DFT results

At the PET-MAD (on structures that it relaxed, not DFT) level, the (10-11) facet of DyCo3B2 [P6/mmm] shows an energy barrier for dissociating gaseous N2 on the surface from a machine learning force field (MLFF), with structures optimised by the same model of 0.00 eV and a dissociation barrier of adsorbed N2 (MLIP, on MLIP-relaxed structures) of 0.85 eV.